Sn2RuLa3 (Pnma, #62) by r²SCAN => electron occupation of the 5s subshell per tin atom 1.4, mean energy of the filled tin 5s states measured from the Fermi level -7.08 eV, electron occupation of the 5p subshell per tin atom 2.9, mean energy of the filled tin 5p states measured from the Fermi level -1.73 eV
DyLiRb2Br6 (Fm-3m, #225) by r²SCAN+rVV10 (remark: 4f levels left out) => E_hull 11 meV atom⁻¹, volumetric mass density 4.27 g/cm³
Sb2Se3 (C2/m), holes by HSE06+SOC => thermoelectric power at 600 K and a carrier density of 1e+18 cm⁻³ 609 μV/K, thermoelectric power at 600 K and a carrier density of 1e+19 cm⁻³ 416 μV/K, thermoelectric power at 600 K and a carrier density of 1e+20 cm⁻³ 236 μV/K, thermoelectric power at 600 K and a carrier density of 1e+21 cm⁻³ 104 μV/K
AgIn3Sb2Te2 (P-4m2) by PET-MAD-S 1.6 (machine-learned potential) => bulk modulus 42 GPa
Sr8Al7 (P213) by r²SCAN => computed energy gap 0.00 eV
Sc2Mg2PtAuZn2 (P-4m2) by r²SCAN => maximum ρλ over the transport axes 11.4 ×10⁻¹⁶ Ω m²
Zn3BeSe4 (P-43m), Zn on Se's site, in the growth that favours it most by r²SCAN with HSE06 band edges => formation energy for EF in the middle of the band gap 2.94 eV
ordered Mg0.75Cd0.25O (Pmmm, #47) by HSE06+BSE => refractive index at λ = 589 nm from the Bethe–Salpeter equation 1.967